DFT results

With DFT (PBEsol), we obtain for cubic TiNiSi (space group F-43m) (under uniaxial strain of +1.2% in the [001] direction) a lowest zone-centre optic mode frequency (negative when imaginary) of 301.2 cm-1, an average lattice thermal conductivity at 300 K of 35.27 W/m·K, a basal-plane (⊥ c) lattice thermal conductivity at T = 300 K of 35.73 W/m·K, a κL along the c axis at 300 K of 34.37 W/m·K and an average lattice thermal conductivity of the isotopically pure crystal at 300 K of 40.26 W/m·K.